Q: What does HSE give for a (110) slab of LiBaGaP₂ in C2/m (7.6 Å film)?
A: The average nearest-neighbor distance ⟨dNN⟩ is 2.453 Å, the film thickness (nucleus to nucleus) is 7.837 Å and the smallest interatomic separation is 2.111 Å.